{"compound": "Al4NaKGe2", "space_group": "P4/nmm, No. 129", "method": "r²SCAN", "volume [Å³ per atom]": 21.8}